When amorphous B54N46 (2.716 g/cm3) is calculated with r2SCAN+rVV10 (remark: a learned potential made the glass; this method failed its lab check; its conductivities tend to be low), the Allen–Feldman thermal conductivity κAF at 300 K is 1.88 W m-1 K-1 and the coefficient of thermal diffusivity at 300 K is 0.813 mm²/s.

When amorphous Sb36Se25Te39 is calculated with r2SCAN+rVV10 (remark: a learned potential made the glass; this method failed its lab check; its conductivities tend to be low), the Allen–Feldman thermal conductivity κAF at 300 K is 0.166 W m-1 K-1 and the coefficient of thermal diffusivity at 300 K is 0.138 mm²/s.